r2SCAN+U gives AgMnIrCl6 (space group P-31c) an electron DOS effective mass of 6.6 m0, an electron effective density of states (Nc) at room temperature of 4.2e+20 cm⁻³, an energy difference from the first conduction band to the next with the same spin of 0.03 eV, an effective mass of a hole (m*_h) of 4.3 m0, a hole DOS mass m_dh of 12 m0 and an effective density of states at the valence band edge at room temperature of 1e+21 cm⁻³.

DFT-r2SCAN gives LiBiCu2F8 (space group I422) an electron DOS effective mass of 22 m0, an electron effective density of states (Nc) at room temperature of 2.6e+21 cm⁻³, an energy difference from the first conduction band to the next with the same spin of 0.00 eV, an effective mass of a hole (m*_h) of 31 m0, a hole DOS mass m_dh of 16 m0 and an effective density of states at the valence band edge at room temperature of 1.6e+21 cm⁻³.

r2SCAN+rVV10 predicts that K2CaMgBi2 (space group P-4m2) has an electron DOS effective mass of 0.13 m0, an electron effective density of states (Nc) at room temperature of 1.2e+18 cm⁻³, a CB1–CB2 separation of 0.90 eV, an effective mass of a hole (m*_h) of 1.5 m0, a hole DOS mass m_dh of 9.5 m0 and an effective density of states at the valence band edge at room temperature of 7.3e+20 cm⁻³.

DFT-r2SCAN predicts that Cu10Fe2Sb4S13 (space group I-42m) has an electron DOS effective mass of 5.2 m0, an electron effective density of states (Nc) at room temperature of 3e+20 cm⁻³, an energy difference from the first conduction band to the next with the same spin of 0.00 eV, an effective mass of a hole (m*_h) of 2.2 m0, a hole DOS mass m_dh of 3.0 m0 and an effective density of states at the valence band edge at room temperature of 1.3e+20 cm⁻³.

r2SCAN+U gives K2NiTeO6 (space group R3) an electron DOS effective mass of 10 m0, an electron effective density of states (Nc) at room temperature of 8.5e+20 cm⁻³, a CB1–CB2 separation of 0.34 eV, an effective mass of a hole (m*_h) of 19 m0, a hole DOS mass m_dh of 26 m0 and an effective density of states at the valence band edge at room temperature of 3.4e+21 cm⁻³.

DFT-r2SCAN gives rock-salt CdS (space group Fm-3m) an electron DOS effective mass of 0.51 m0, an electron effective density of states (Nc) at room temperature of 9.1e+18 cm⁻³, an effective mass of a hole (m*_h) of 0.52 m0, a hole DOS mass m_dh of 10 m0, an effective density of states at the valence band edge at room temperature of 8.4e+20 cm⁻³ and an energy separation between the two highest valence bands of 0.00 eV. In experiments on CdS (P63mc), the hole mass is 0.8 m_e (300 K).

DFT-r2SCAN gives ZnBeSe2 (space group Pmn2_1) an electron DOS effective mass of 0.22 m0, an electron effective density of states (Nc) at room temperature of 2.5e+18 cm⁻³, a CB1–CB2 separation of 0.18 eV, an effective mass of a hole (m*_h) of 0.59 m0, a hole DOS mass m_dh of 0.89 m0 and an effective density of states at the valence band edge at room temperature of 2.1e+19 cm⁻³.

DFT-r2SCAN gives AcTiTaO6 (space group C2) an electron DOS effective mass of 6.7 m0, an electron effective density of states (Nc) at room temperature of 4.3e+20 cm⁻³, a CB1–CB2 separation of 0.00 eV, an effective mass of a hole (m*_h) of 3.5 m0, a hole DOS mass m_dh of 6.0 m0 and an effective density of states at the valence band edge at room temperature of 3.7e+20 cm⁻³.

r2SCAN+rVV10 gives Rb3PaS8 (space group I-42m) an electron DOS effective mass of 16 m0, an electron effective density of states (Nc) at room temperature of 1.6e+21 cm⁻³, a CB1–CB2 separation of 0.00 eV, an effective mass of a hole (m*_h) of 1.6 m0, a hole DOS mass m_dh of 2.4 m0 and an effective density of states at the valence band edge at room temperature of 9.4e+19 cm⁻³.

r2SCAN+rVV10 predicts that AsF5 (space group P6_3/mmc) has an electron DOS effective mass of 0.82 m0, an electron effective density of states (Nc) at room temperature of 1.9e+19 cm⁻³, a CB1–CB2 separation of 0.92 eV, an effective mass of a hole (m*_h) of 15 m0, a hole DOS mass m_dh of 19 m0 and an effective density of states at the valence band edge at room temperature of 2.1e+21 cm⁻³.

DFT-r2SCAN gives Na3ThF7 (space group Cm) an electron DOS effective mass of 0.75 m0, an electron effective density of states (Nc) at room temperature of 1.6e+19 cm⁻³, a CB1–CB2 separation of 1.15 eV, an effective mass of a hole (m*_h) of 12 m0, a hole DOS mass m_dh of 18 m0 and an effective density of states at the valence band edge at room temperature of 1.9e+21 cm⁻³.

DFT-r2SCAN predicts that graţianite (Bi2MnS4) has an electron DOS effective mass of 0.75 m0, an electron effective density of states (Nc) at room temperature of 1.6e+19 cm⁻³, an energy difference from the first conduction band to the next with the same spin of 0.08 eV, an effective mass of a hole (m*_h) of 0.82 m0, a hole DOS mass m_dh of 1.0 m0 and an effective density of states at the valence band edge at room temperature of 2.5e+19 cm⁻³.

DFT-r2SCAN predicts that Tl2HfTe3O12 (space group R-3m) has an electron DOS effective mass of 0.52 m0, an electron effective density of states (Nc) at room temperature of 9.3e+18 cm⁻³, a CB1–CB2 separation of 2.61 eV, an effective mass of a hole (m*_h) of 3.2 m0, a hole DOS mass m_dh of 10 m0 and an effective density of states at the valence band edge at room temperature of 8.1e+20 cm⁻³.

r2SCAN+rVV10 predicts that Ca2GeI6 (space group P-31m) has an electron DOS effective mass of 7.0 m0, an electron effective density of states (Nc) at room temperature of 4.6e+20 cm⁻³, a CB1–CB2 separation of 0.00 eV, an effective mass of a hole (m*_h) of 1.4 m0, a hole DOS mass m_dh of 1.8 m0 and an effective density of states at the valence band edge at room temperature of 5.9e+19 cm⁻³.

DFT-r2SCAN predicts that BaCa(BO3)F (space group Cm) has an electron DOS effective mass of 0.57 m0, an electron effective density of states (Nc) at room temperature of 1.1e+19 cm⁻³, a CB1–CB2 separation of 0.82 eV, an effective mass of a hole (m*_h) of 4.0 m0, a hole DOS mass m_dh of 4.2 m0 and an effective density of states at the valence band edge at room temperature of 2.2e+20 cm⁻³.

DFT-r2SCAN predicts that Ruddlesden–Popper K2SrTa2O7 has an electron DOS effective mass of 1.1 m0, an electron effective density of states (Nc) at room temperature of 3.1e+19 cm⁻³, a CB1–CB2 separation of 0.10 eV, an effective mass of a hole (m*_h) of 3.9 m0, a hole DOS mass m_dh of 6.7 m0 and an effective density of states at the valence band edge at room temperature of 4.3e+20 cm⁻³.